Computed values

| crystal | symmetry | case | theory | coherence fraction κC/κL at 300 K (MLIP, BTE) [%] | relative contribution of four-phonon processes to the scattering of heat-carrying modes at 300 K, from the Boltzmann transport equation with a machine-learned potential [%] | cutoff MFP giving half of the total lattice thermal conductivity at 300 K by the BTE with a machine-learned force field [nm] | lattice contribution to the a-axis thermal conductivity at 300 K (MLFF + BTE) [W/(m·K)] | lattice thermal conductivity κb at 300 K from BTE calculations with an ML potential [W/(m·K)] | κL along c at 300 K (MLIP-BTE) [W/(m·K)] | observed |
|---|---|---|---|---|---|---|---|---|---|---|
| CuO | #221 | temperature: 300 | Boltzmann equation in PET-OMat, on a structure that the potential relaxed and DFT didn't | 6.79 | 13.2 | 8.1 | 6.05 | 6.05 | 6.05 | CuO (C2/c): thermal conductivity 17.7 W/(m K) (ceramic, 311 K, bulk density 6.76 g/cm3), thermal conductivity 17.7 W/(m K) (ceramic, 310.9 K) |